Calculated properties

According to HSE, Ti4Si2SnPb (No. 10) has a cell volume V (Z = 1) of 149.9 Å³ and a volume per atom of 18.74 Å³.

At the PET-OMat-S (machine-learned potential) level, Ga2FeMgCa (No. 123) (remark: not the ground state) shows a cell volume V (Z = 1) of 103.2 Å³.

At the r2SCAN+rVV10 level, C32H28CuN4O8 (No. 2) shows a cell volume V of 673.1 Å³, a number of atoms in the cell of 73 and a volume per atom of 9.220 Å³.

At the LDA level, TiAg4Se4 (No. 121) shows a cell volume V (18 atoms) of 415.8 Å³.

According to r2SCAN+rVV10, RbPbCl3 (Cmcm) has a cell volume V (20 atoms) of 612.8 Å³.

According to r²SCAN, YTlSe2 (No. 140) has a cell volume V (Z = 4) of 482.3 Å³.

At the PET-OMat-S (machine-learned potential) level, CuPtW (No. 129) shows a cell volume V (Z = 2) of 86.99 Å³.

At the OFR2 level, InAu2 (No. 227) shows a cell volume V (24 atoms) of 478.5 Å³ and a volume per atom of 19.94 Å³.

At the r²SCAN level, Na5HF4 (No. 12) shows a cell volume V of 244.8 Å³ and a number of formula units Z of 2.

According to LDA, YWO4 (Cmmm) has a cell volume V (12 atoms) of 151.1 Å³ and a volume per atom of 12.59 Å³.

At the HSE level, HfBaAs2O8 (No. 12) shows a cell volume V (24 atoms) of 387.1 Å³.

According to GGA-PBEsol, Ni4PdPt2 (No. 160) has a cell volume V (hexagonal axes, 21 atoms) of 265.6 Å³.

At the LDA level, Sn3ZrTe8 (No. 10) shows a cell volume V of 360.9 Å³ and a number of formula units Z of 1.

According to MEAM (force field), Ni7Mn (No. 225) has a cell volume V of 355.1 Å³ and a number of atoms in the cell of 32.

At the LDA level, Au2MgF12 (No. 115) shows a cell volume V of 208.9 Å³, a number of formula units Z of 1 and a volume per atom of 13.92 Å³.

According to HSE, NaPN2 (No. 227) has a cell volume V of 394.7 Å³ and a number of atoms in the cell of 32.

According to r²SCAN, ScAlYLaO6 (No. 146) has a cell volume V (hexagonal axes, 30 atoms) of 418.6 Å³.

According to r²SCAN, SnGaCu (No. 69) has a cell volume V (Z = 8) of 430.1 Å³.

At the rSCAN level, LuYN2 (No. 164) shows a cell volume V of 167.0 Å³ and a number of atoms in the cell of 12.

At the r²SCAN level, InScY (No. 107) shows a cell volume V of 156.8 Å³, a number of atoms in the cell of 6 and a volume per atom of 26.13 Å³.

At the r²SCAN level, PtNi3Ca2As4 (No. 115) shows a cell volume V of 168.2 Å³, a number of formula units Z of 1 and a volume per atom of 16.82 Å³.

According to GGA-PBE, Co3Pt2Fe2 (No. 139) has a cell volume V of 178.4 Å³ and a number of formula units Z of 2.

At the rev-vdW-DF2 level, SnP2Se3S3 (No. 146) shows a cell volume V (hexagonal axes, 27 atoms) of 659.1 Å³.

At the GGA-PBEsol level, D019 Co3W shows a cell volume V (Z = 2) of 89.19 Å³.